Q: What does r2SCAN+rVV10 give for Ba$_2$HP$_3$Sr$_3$ [Cm, #8]?
A: The total magnetic moment per formula unit is 0.00 μB.

Task: estimate the r2SCAN+U result for CsKMnGa4O9 [#63].
Answer: net magnetic moment 0.00 μB per formula unit

Q: What does r2SCAN meta-GGA give for HfN$_2$Sc [R$\bar{3}$m, #166]?
A: The net moment is 0.00 μB/formula unit.

Task: estimate the HSE06 hybrid DFT result for chalcopyrite AgGaTe$_2$.
Answer: net magnetic moment 0.00 μB per formula unit

Task: estimate the r2SCAN+rVV10 result for thiospinel CuIr$_2$S$_4$ [Fd$\bar{3}$m, #227].
Answer: total magnetic moment 0.00 μB/formula unit

Task: estimate the EV93 result for CsCuF$_3$ [P4/mbm, #127].
Answer: total magnetic moment 0.38 μB/formula unit

Task: estimate the r2SCAN+rVV10 result for CsNpSe$_3$Zn [Cmcm, #63].
Answer: M$_{tot}$ per f.u. 4.00 μB

Task: estimate the r2SCAN meta-GGA result for Au$_5$Zn$_4$Zr [P4/mmm, #123].
Answer: magnetic moment per formula unit 0.00 μB

Task: estimate the DFT (PBEsol) result for YRh2Zn3 [Cmm2].
Answer: total magnetic moment 0.00 μB per formula unit

Task: estimate the r2SCAN meta-GGA result for alpha-As$_2$Cu$_2$O$_7$.
Answer: net moment 0.00 μB/formula unit

Q: What does r2SCAN+rVV10 give for Al$_2$MnTe$_4$ [I$\bar{4}$2m, #121]?
A: The total spin moment is 0.00 μB per formula unit.

Task: estimate the r2SCAN meta-GGA result for Zr5Sn3O [P63/mcm].
Answer: total spin moment per formula unit 0.00 μB

Task: estimate the r2SCAN+rVV10 result for Br$_7$NbSeSi [C2, #5].
Answer: total magnetic moment 0.00 μB per formula unit

Q: What does AM05 give for Ag$_2$Mn$_2$NiO$_6$ [R3, #146] (remark: another spin order may be lower)?
A: The M$_{tot}$ per f.u. is 2.00 μB.

Task: estimate the r2SCAN meta-GGA result for Cl$_3$CsCuO$_4$ [Cmcm, #63].
Answer: magnetic moment 0.00 μB per formula unit

Q: What does DFT (PBE) give for O$_6$RuSr$_2$Ti [P4/mmm, #123] (remark: doubtful; other calculations of this phase find no net moment)?
A: The total magnetic moment per formula unit is 0.66 μB.